Simulation summary

crystal  symmetry  theory  ab-plane electron-phonon resistivity at 300 K [μΩ·cm]  phonon-limited resistivity along the c axis at 300 K [μΩ·cm]  e-ph coupling constant  average distance an electron travels between collisions at 300 K [nm]
TiTa2C3  I4/mmm  PBEsol  14.74  14.13  0.546  6.100